{"compound": "SiTe2", "space_group": "#205", "method": "LDA+SOC", "average volume per atom [Å³/atom]": 25}
{"compound": "Y8CoZn2", "space_group": "#8", "method": "r2SCAN meta-GGA", "average volume per atom [Å³/atom]": 27}
{"compound": "La2Ga2O2Se3S", "space_group": "Pmc21", "method": "HSE06 hybrid DFT", "average volume per atom [Å³/atom]": 20}
{"compound": "MoGe", "space_group": "#198", "method": "r2SCAN meta-GGA", "average volume per atom [Å³/atom]": 15}
{"compound": "Cs4TlCl5", "space_group": "#79", "system": "+1.2% uniaxial strain along [100]", "method": "SevenNet-l3i5+D3(BJ) (machine-learned potential)", "average volume per atom [Å³/atom]": 40}
{"compound": "Ta2NbCoP2S2", "space_group": "R3m", "method": "GGA-PBEsol", "average volume per atom [Å³/atom]": 15}
{"compound": "CrPt5", "space_group": "#123", "system": "+1% biaxial strain in the (001) plane", "method": "GGA-PBEsol", "average volume per atom [Å³/atom]": 15}
{"compound": "ZrPt2S2Te4", "space_group": "P3m1", "system": "+2.25% biaxial strain in the (0001) plane", "method": "rVV10", "average volume per atom [Å³/atom]": 26}
{"compound": "Pd7AlP2Te2", "space_group": "#139", "method": "r2SCAN meta-GGA", "average volume per atom [Å³/atom]": 18}
{"compound": "La6WO12", "space_group": "#148", "method": "HSE06 hybrid DFT", "average volume per atom [Å³/atom]": 16}
{"compound": "ZrHf2S2Se4", "space_group": "P-3m1", "method": "optB88-vdW", "average volume per atom [Å³/atom]": 25}
{"compound": "Y8NiPd2", "space_group": "#12", "method": "r2SCAN meta-GGA", "average volume per atom [Å³/atom]": 26}
{"compound": "La2FeZnN", "space_group": "P4/mmm", "method": "r2SCAN meta-GGA", "average volume per atom [Å³/atom]": 21}
{"compound": "SrPtSb-type BaPtAs", "method": "OFR2", "average volume per atom [Å³/atom]": 25}
{"compound": "Rb2PbGeBr6", "space_group": "P21/c", "method": "r2SCAN+rVV10", "average volume per atom [Å³/atom]": 34}
{"compound": "CaAg2P4O12", "space_group": "P4/nbm", "method": "r2SCAN meta-GGA", "average volume per atom [Å³/atom]": 13}
{"compound": "NaRhS2", "space_group": "#164", "method": "GGA-PBEsol", "average volume per atom [Å³/atom]": 18}
{"compound": "MgAu5Zn2", "space_group": "#139", "method": "vdW-DF3-opt2", "average volume per atom [Å³/atom]": 16}
{"compound": "HfCuAg2", "space_group": "#75", "method": "r2SCAN meta-GGA", "average volume per atom [Å³/atom]": 17}
{"compound": "DySnF7", "space_group": "#4", "method": "r2SCAN meta-GGA", "average volume per atom [Å³/atom]": 15}
{"compound": "V4S2Te3Se3", "space_group": "Pm", "method": "rVV10", "average volume per atom [Å³/atom]": 22}
{"compound": "HfZrZnAl", "space_group": "#119", "method": "r2SCAN meta-GGA", "average volume per atom [Å³/atom]": 18}
{"compound": "FeIr6Cu", "space_group": "#123", "method": "HSE06 hybrid DFT", "remark": "doubtful", "average volume per atom [Å³/atom]": 14}
{"compound": "Mg2IrPt9", "space_group": "#123", "method": "r2SCAN meta-GGA", "average volume per atom [Å³/atom]": 15}